1. HfTiZnN (space group P6_3mc): r2SCAN, intrinsic part, bands filled at 300 K spin Hall conductivity in r2SCAN -198 ħ/e S/cm, spin Hall conductivity in r2SCAN with the spin along its own flow 162 ħ/e S/cm